{"formula": "gallium oxide GaO", "sg": "R-3m", "xc": "rev-vdW-DF2", "conventional cell volume (hexagonal axes, 12 atoms) [Å³]": 158.3}